At the r2SCAN+U level, Na2CoCl4 (sodium tetrachlorocobaltate(II)) (space group Pnma) shows a CV at 50 K of 62.3 J/(mol K), a CV at 100 K of 116.9 J/(mol K), a CV at 200 K of 154.7 J/(mol K), a CV at 298 K of 164.5 J/(mol K), a CV at 600 K of 172.2 J/(mol K) and a CV at 1000 K of 173.6 J/(mol K).
According to r2SCAN, Cu(AsF6)F (space group Imma) has a CV at 50 K of 44.1 J/(mol K), a CV at 100 K of 84.6 J/(mol K), a CV at 200 K of 144.0 J/(mol K), a CV at 298 K of 176.4 J/(mol K), a CV at 600 K of 209.7 J/(mol K) and a CV at 1000 K of 218.7 J/(mol K).
At the r2SCAN level, Cs3(NH3)4F3 (space group I-43d) shows a CV at 50 K of 106 J/(mol K), a CV at 100 K of 185 J/(mol K), a CV at 200 K of 257 J/(mol K), a CV at 298 K of 297 J/(mol K), a CV at 600 K of 370 J/(mol K) and a CV at 1000 K of 429 J/(mol K).
At the r2SCAN+U level, CaFeSn(PO4)3 (space group R3c) shows a CV at 50 K of 49 J/(mol K), a CV at 100 K of 126 J/(mol K), a CV at 200 K of 232 J/(mol K), a CV at 298 K of 297 J/(mol K), a CV at 600 K of 389 J/(mol K) and a CV at 1000 K of 423 J/(mol K).
At the r2SCAN level, CsDyMo2O8 (space group P2/c) shows a CV at 50 K of 62 J/(mol K), a CV at 100 K of 122 J/(mol K), a CV at 200 K of 191 J/(mol K), a CV at 298 K of 228 J/(mol K), a CV at 600 K of 274 J/(mol K) and a CV at 1000 K of 289 J/(mol K).
According to r2SCAN+U, AgNi(SO4)2 (space group P-1) has a CV at 50 K of 43 J/(mol K), a CV at 100 K of 94 J/(mol K), a CV at 200 K of 158 J/(mol K), a CV at 298 K of 199 J/(mol K), a CV at 600 K of 259 J/(mol K) and a CV at 1000 K of 282 J/(mol K).
According to r2SCAN+rVV10, CsErS2 (space group R-3m) has a CV at 50 K of 36.4 J/(mol K), a CV at 100 K of 66.0 J/(mol K), a CV at 200 K of 88.0 J/(mol K), a CV at 298 K of 94.0 J/(mol K), a CV at 600 K of 98.4 J/(mol K) and a CV at 1000 K of 99.2 J/(mol K).
According to r2SCAN+rVV10, SrYCuTe2Se (space group Cmcm) has a CV at 50 K of 69.6 J/(mol K), a CV at 100 K of 118.2 J/(mol K), a CV at 200 K of 140.4 J/(mol K), a CV at 298 K of 145.2 J/(mol K), a CV at 600 K of 148.8 J/(mol K) and a CV at 1000 K of 149.4 J/(mol K).
According to r2SCAN, D019 MoRh3 has a CV at 50 K of 18.8 J/(mol K), a CV at 100 K of 58.4 J/(mol K), a CV at 200 K of 86.4 J/(mol K), a CV at 298 K of 93.2 J/(mol K), a CV at 600 K of 98.0 J/(mol K) and a CV at 1000 K of 99.2 J/(mol K).
At the r2SCAN level, LiHoP4O12 (lithium holmium tetraphosphate) (space group C2/c) shows a CV at 50 K of 41 J/(mol K), a CV at 100 K of 108 J/(mol K), a CV at 200 K of 212 J/(mol K), a CV at 298 K of 279 J/(mol K), a CV at 600 K of 380 J/(mol K) and a CV at 1000 K of 419 J/(mol K).
At the r2SCAN level, Eu(OH)I (space group C2/m) shows a CV at 50 K of 36.0 J/(mol K), a CV at 100 K of 52.8 J/(mol K), a CV at 200 K of 70.8 J/(mol K), a CV at 298 K of 79.2 J/(mol K), a CV at 600 K of 88.0 J/(mol K) and a CV at 1000 K of 91.2 J/(mol K).
According to r2SCAN, KIn(SeO3)2 (space group Pnma) has a CV at 50 K of 48 J/(mol K), a CV at 100 K of 103 J/(mol K), a CV at 200 K of 163 J/(mol K), a CV at 298 K of 195 J/(mol K), a CV at 600 K of 231 J/(mol K) and a CV at 1000 K of 242 J/(mol K).